First-principles data

1. K₇Nb₆SbO₂₁ (R3̄m, no. 166): r²SCAN formation enthalpy -2.63 eV/atom